formula, symmetry, case, functional, remark, result
IrRh2MgB, P4/mmm, -, r2SCAN, -, electronic density of states at the Fermi level N(EF) 0.49 per eV per atom
GaNi2Se3, Cc, -, r2SCAN, -, average QTAIM atomic volume of Ni 14.4 Å³; average QTAIM atomic volume of Ga 14.8 Å³; average QTAIM atomic volume of Se 27.1 Å³
Al3GaSc2, R-3m, -, HSE06, -, computed band gap 0.0 eV
alpha-PbCl2-type MnF2, -, -, r2SCAN+U, -, Mn RMS displacement per axis at 298 K 0.093 Å; F RMS displacement per axis at 298 K 0.109 Å
zincblende CdSe, F-43m, n-type carriers, HSE06 + SOC, -, S at carrier concentration 1e+18 cm⁻³ and T = 600 K -307 μV/K; S at carrier concentration 1e+19 cm⁻³ and T = 600 K -134 μV/K
ZnNa3K3F8, R-3m, -, r2SCAN shifted to the HSE06 gap, -, refractive index n (λ → ∞) 1.37; electronic contribution to the dielectric constant 1.87; real refractive index (589 nm) 1.37; long-wavelength birefringence 0.004; refractive-index anisotropy at 589 nm 0.004; νd 98
Sm2As4O9, P-1, -, r2SCAN, -, elastic constant C44 25.2 GPa; elastic constant C55 16.4 GPa; elastic constant C66 36.6 GPa; elastic constant C14 -2.6 GPa; elastic constant C15 0.5 GPa; elastic constant C16 -3.2 GPa
Fe, P63/mmc, -, r2SCAN, -, electronic density of states at the Fermi level N(EF) 0.76 per eV per atom
PtSr2Ge3, Pmm2, -, r2SCAN, -, computed Eg (with SOC) 0.00 eV
In2Ir3Ti2, R-3m, -, r2SCAN, -, bare conduction-electron plasma energy Ep 3.63 eV; lowest of the three principal unscreened plasma energies 3.44 eV; ħω of the lowest plasmon 13.50 eV; solar absorptance of an opaque sample 51 %; VLT (10 nm film) 24 %; width of the photon-energy range with hyperbolic dispersion 0.00 eV
ZrBaSb2, R-3m, -, r2SCAN+rVV10, -, interband ε2 at 3 eV 9.4; interband ε2 at 5 eV 6.9
SnCs2SeS2, C2/m, -, r2SCAN+rVV10, -, elastic constant C46 0.1 GPa
P63/mmc NiAs(10-11) on Pnma CaSnO3(010), -, -, r2SCAN+rVV10, -, shortest nearest-neighbour distance across the interface 1.89 Å; interfacial dipole 0.224 eV
antiperovskite SnNd3N, -, -, r2SCAN+rVV10, -, formation enthalpy -1.1 eV/atom
tetragonal AgLaOS(001) on top of trigonal La2O3(0001), -, -, r2SCAN+rVV10, -, work of interfacial separation 0.808 J/m2; shortest nearest-neighbour distance across the interface 2.24 Å
ScY2CaS4, P2/m, -, r2SCAN, "metallic, and in good metals electrons carry most of the heat", "ratio of bulk to shear moduli (K/G) 1.62; longitudinal wave velocity 6.42 km/s; transverse elastic wave velocity vt 3.73 km/s; average sound speed v_avg 4.14 km/s; θ_Debye 450 K; κL,min 1.0 W m⁻¹ K⁻¹"
MgCd3O4, Pmmm, V on Mg's site, HSE06, -, triple donor level (3+/2+) above Ev 0.25 eV; triple donor level (3+/2+) below Ec 1.03 eV
Rb3Y2CrSe6, C2/m, -, r2SCAN+rVV10, -, net magnetic moment μ 0.2 μ_B/atom
Cd3MgTe4, I-42m, "Cd-site Li (Li_Cd), site 2b at 0 0 0.5, in the growth that favours it most", r2SCAN+rVV10 with HSE06 band edges, -, E_form (EF at midgap) 0.21 eV
Sn2CdBaF8, P2/m, -, r2SCAN+rVV10, -, formation enthalpy -2.9 eV/atom
In4GaAsBi4, Imm2, -, HISS+SOC, -, computed band gap 0.0 eV
Cu6Eu2P5, I4/mmm, -, r2SCAN, -, ω_max 371 1/cm; ⟨ωph⟩ 174 1/cm; Debye characteristic temperature from the first moment of the phonon spectrum 334 K; largest gap in the phonon spectrum 17 1/cm; zero-point vibrational energy 32.4 meV atom⁻¹; gravimetric heat capacity at constant volume (298 K) 0.359 J/(g K)
CrMnGaC, P63mc, -, r2SCAN, -, atomic volume 12 Å^3/atom
ScZr2Bi, Cmcm, -, r2SCAN, "metallic, and in good metals electrons carry most of the heat", "electron thermal conductivity ke at 300 K (WF law) 9.1 W m⁻¹ K⁻¹; ratio of bulk to shear moduli (K/G) 2.15; longitudinal wave velocity 4.18 km/s; transverse elastic wave velocity vt 2.24 km/s; average sound speed v_avg 2.50 km/s; θ_Debye 257 K; κL,min 0.57 W m⁻¹ K⁻¹"
Zn5Ba3, P63/mmc, -, r2SCAN, -, minimum Zn–Zn interatomic distance 2.56 Å; shortest Ba–Zn bond length 3.50 Å
CuK3H4, Pmmn, -, HSE06, -, computed band gap 3.4 eV
L10 IrNb, -, -, r2SCAN, -, Re(ε) at 633 nm 16; dielectric loss factor ε″ at 633 nm wavelength 24
beta-NbBiO4, -, -, PBEsol, -, formation enthalpy -2.2 eV/atom
Pm2O3, Ia-3, -, r2SCAN, -, "ratio of bulk to shear moduli (K/G) 2.49; longitudinal wave velocity 5.61 km/s; transverse elastic wave velocity vt 2.87 km/s; average sound speed v_avg 3.21 km/s; θ_Debye 374 K; κL,min 0.96 W m⁻¹ K⁻¹"
Sc4Mg5Zr, P4/mmm, -, r2SCAN, -, electronic density of states at the Fermi level N(EF) 0.93 per eV per atom
AuNiPdTi(100) surface, I-4m2, 5.8 Å film, MS-B86bl, doubtful: it includes the strain energy of another functional's geometry, γ_surf 2.1 J/m2
Rb4AcPa3O12, Im-3m, -, r2SCAN, -, μ_0M_s 0.022 T; spin polarization at EF 7 %